[LDA] B3Sb2P (space group No. 36) (remark: doubtful: it includes the strain energy of another functional's geometry): formation energy referenced to the P63mc phases of BP and BSb = 34.19 meV atom⁻¹